{"formula": "orthorhombic TaMo3", "sg": "Cmmm", "xc": "r2SCAN", "cell volume [Å³]": 129.7, "number of formula units Z": 2, "volume per atom [Å³]": 16.21}
{"formula": "monoclinic Ag2ZnSiSeS3", "sg": "Cm", "xc": "r2SCAN+rVV10", "conventional cell volume [Å³]": 339.0, "number of formula units Z": 2}
{"formula": "rhombohedral Sc2In2GaN5", "sg": "R-3m", "xc": "MACE-MPA-0 (machine-learned potential)", "conventional cell volume (hexagonal axes) [Å³]": 351.5, "number of formula units Z": 3}
{"formula": "monoclinic RbTa(PO4)2", "sg": "C2/m", "xc": "r2SCAN+rVV10", "unit cell volume [Å³]": 366.7, "number of formula units Z": 2}
{"formula": "orthorhombic Ba5Te4I", "sg": "Immm", "xc": "r2SCAN+rVV10", "unit cell volume (Z = 2) [Å³]": 854.8, "volume per atom [Å³]": 42.74}
{"formula": "monoclinic Ga2Al3As5", "sg": "Cm", "xc": "PET-MAD-S 1.6 (machine-learned potential)", "cell volume [Å³]": 457.5, "number of formula units Z": 2}
{"formula": "orthorhombic Pd2PtGa2", "sg": "Cmc2_1", "xc": "r2SCAN", "unit-cell volume (20 atoms) [Å³]": 301.4}
{"formula": "BaHfS3", "sg": "C2/m", "xc": "HSE06", "volume of the conventional unit cell [Å³]": 517.4, "number of formula units Z": 4}
{"formula": "Mg2SSe", "sg": "R3m", "xc": "PBEsol", "volume of the conventional unit cell (hexagonal axes) [Å³]": 291.3, "number of formula units Z": 3, "volume per atom [Å³]": 24.27}
{"formula": "Pb6S5Te", "sg": "P3m1", "xc": "MACE-MPA-0 (machine-learned potential)", "conventional cell volume [Å³]": 431.2, "number of atoms in the cell": 12, "volume per atom [Å³]": 35.93}
{"formula": "triclinic CsSbO(OH)4", "sg": "P-1", "xc": "r2SCAN", "cell volume V [Å³]": 275.9, "number of formula units Z": 2}
{"formula": "orthorhombic HfTl2Ga", "sg": "Fmmm", "xc": "HSE12s", "cell volume [Å³]": 346.4, "number of formula units Z": 4}
{"formula": "orthorhombic Ca4CuNi", "sg": "Pmn2_1", "xc": "PBEsol", "conventional cell volume (12 atoms) [Å³]": 340.4}
{"formula": "cubic PdLi3", "sg": "Pm-3m", "xc": "PBEsol", "volume of the unit cell (4 atoms) [Å³]": 56.87}
{"formula": "HfSnO4", "sg": "P2/c", "xc": "MACE-MPA-0 (machine-learned potential)", "unit-cell volume (Z = 2) [Å³]": 149.0}
{"formula": "monoclinic MgGaTe3", "sg": "P2_1/m", "xc": "r2SCAN+rVV10", "volume of the conventional unit cell (10 atoms) [Å³]": 316.4}